Fe2Ho2O7 (space group Fd-3m, #227) by r2SCAN+U -> formation enthalpy -2.61 eV atom⁻¹
WTa2PdBi12O28 (space group P1, #1) by HSE -> computed Eg (with SOC) 1.94 eV, theoretical density 9.14 g/cm^3, energy relative to the most stable decomposition products 39 meV per atom
film of quartz-type AlAsO4(0001) on trigonal La2O3(0001) by r2SCAN+rVV10 -> W_sep 1.67 J/m2, minimum distance across the interface d_min 1.68 Å, interface dipole 1.57 eV
Sn2Hg3Cs2S8 (space group P-1, #2), holes in the valence band by r2SCAN + SOC -> thermopower at 300 K for a doping level of 1e+18 cm⁻³ 598 μV/K, thermopower at 300 K for a doping level of 1e+19 cm⁻³ 401 μV/K, thermopower at 300 K for a doping level of 1e+20 cm⁻³ 213 μV/K, thermopower at 300 K for a doping level of 1e+21 cm⁻³ 76 μV/K
Rh2NiYSi2 (space group Imma, #74) by r²SCAN -> plasma energy 2.96 eV, r.m.s. Fermi speed 4.00 ×10⁵ m/s, ρλ 24.1 ×10⁻¹⁶ Ω m², smallest intraband plasma frequency 2.85 eV, largest principal plasma frequency 3.14 eV, resistivity–mean free path product along the best axis 22.5 ×10⁻¹⁶ Ω m²
YCuSe2 (space group C2/m), F on Se's site, site 4i at 0.38 0 0.71, in the growth that favours it most by r2SCAN with HSE06 band edges -> energy of formation for net charge +1 with the electron chemical potential at the VBM 0.68 eV, energy of formation for net charge -1 with the electron chemical potential at the VBM 4.10 eV
TiAgZnIn (space group P4mm) by GGA-PBEsol (remark: without LO-TO splitting) -> highest phonon wavenumber at q = 0 (without LO–TO splitting) 229 1/cm
CrBi2O6 (space group P42/mnm, #136) by r²SCAN -> size of the Cr NMR quadrupolar coupling CQ 7.17 MHz, highest-frequency Cr NQR line 3.59 MHz
C10H16CoO10 (space group P-1, #2) by HSE -> high-frequency dielectric constant 2.62, optical refractive index 1.62, birefringence δ 0.256, below-bandgap Fresnel reflectance 0.056, electronic polarizability αe 26.1 Å³ per formula unit
Ti2Ru2CN (space group Pm, #6) by GGA-PBEsol (remark: doubtful: it relaxed to a cell whose proportions differ from the given one's by over 8%; without LO-TO splitting) -> highest phonon wavenumber at q = 0 (without LO–TO splitting) 695 1/cm
La2O3 glass, W incorporated on the La site (W_La), site average by HSE (remark: this method missed its lab check; a learned potential made the glass) -> vertical charge transition level above the VBM, charge +1 to +2 1.93 eV, energy separation from the vertical +1 → +2 level up to the conduction band edge 2.85 eV, vertical charge transition level above the VBM, charge 0 to +1 2.59 eV, energy separation from the vertical 0 → +1 level up to the conduction band edge 2.18 eV, vertical charge transition level above the VBM, charge -1 to 0 2.92 eV, energy separation from the vertical -1 → 0 level up to the conduction band edge 1.85 eV
KGaH2 (space group Cmcm) by r²SCAN -> electric field gradient Vzz at K 1.37 ×10²¹ V/m², K quadrupolar asymmetry parameter ηQ 0.35, size of the K NMR quadrupolar coupling CQ 2.00 MHz, highest-frequency K NQR line 1.02 MHz, electric field gradient Vzz at Ga 4.29 ×10²¹ V/m², Ga quadrupolar asymmetry parameter ηQ 0.30